DFT results

6H-Ta2Ba4O9 in No. 176, Ba 3d5/2 core-level photoemission by HSE06 -> binding energy relative to the valence band maximum 773.35 eV
MoO3-II in No. 11, Mo 3d5/2 core-level photoemission by HSE06 -> binding energy relative to the valence band maximum 228.75 eV
YLaO3 in No. 73, O 1s core-level photoemission, reference: IrO2, in space group 136 by r2SCAN -> binding energy relative to the valence band maximum 527.39 eV, core-level shift -2.61 eV, ΔBE (initial-state contribution) -4.08 eV, core-hole screening contribution to the binding energy shift 1.47 eV
Hf3SiO8 in No. 121, O 1s core-level photoemission by HSE06 -> binding energy relative to the valence band maximum 526.92 eV